Simulation summary

According to r²SCAN+D4, BP4S3Br3 in P2_1/m, No. 11 has a bulk modulus K of 11 GPa.
According to r²SCAN+U, Bi17W3O33 in P1 has a bulk modulus K of 48 GPa.
According to r2SCAN meta-GGA, V2W2AlC3 in P6_3/mmc, No. 194 has a bulk modulus K of 252 GPa.
At the r²SCAN+U level, Ba2ScMoO6 in I4/mmm, No. 139 shows a bulk modulus K of 158 GPa.
At the r2SCAN meta-GGA level, BaCu2(PO4)2 in P-1 shows a bulk modulus K of 58 GPa.
At the r2SCAN meta-GGA level, Cu2SnS3 in Cmc2_1, No. 36 shows a bulk modulus K of 74 GPa.
At the r2SCAN meta-GGA level, VW5B3 in Cm shows a bulk modulus K of 330 GPa.
According to r2SCAN meta-GGA, Ca2PdSn3 in Cm has a bulk modulus K of 57 GPa.